Computed values

MgAu₂Al (Fm-3m)
functional: EAM (force field)
cell volume V: 292.6 Å³
number of atoms in the cell: 16

MgTiVO₄ (P4₁22)
functional: r2SCAN+rVV10
unit cell volume (28 atoms): 298.5 Å³
volume per atom: 10.66 Å³

SnCdSSe (R3m)
functional: rev-vdW-DF2
volume of the conventional unit cell (hexagonal axes): 348.6 Å³
number of atoms in the cell: 12
volume per atom: 29.05 Å³

Rh₂Sb (Fm-3m)
functional: LAK
conventional cell volume (Z = 4): 226.8 Å³

Ag2CdSiO4 (I-4)
functional: HSE06 hybrid DFT
unit-cell volume: 216.6 Å³
number of formula units Z: 2

Mg₂LuTaO₆ (R3)
functional: MACE-MPA-0 (machine-learned potential)
cell volume V (hexagonal axes, 30 atoms): 352.8 Å³
volume per atom: 11.76 Å³

W₂MoS₅Se (Cm)
functional: PBE+D3(BJ)
unit cell volume: 319.7 Å³
number of atoms in the cell: 18
volume per atom: 17.76 Å³

Sr₂MgSe₂F₂ (I4/mmm)
functional: r2SCAN meta-GGA
cell volume V: 290.4 Å³
number of formula units Z: 2